* Mn₂Fe₈O₅(PO₄)₅ (space group C2/c): r2SCAN+U cell volume (Z = 4) 1803 Å³
* Cu₂BeF₆ (space group P2₁/c): r2SCAN+rVV10 cell volume 389.9 Å³, number of atoms in the cell 36
* HfSn₂S₄Se₂ (space group C2/m): rVV10 cell volume 443.7 Å³, number of formula units Z 2
* Sc₃InGaN₅ (space group R3m): SevenNet-0 (machine-learned potential) cell volume (hexagonal axes) 341.0 Å³, number of formula units Z 3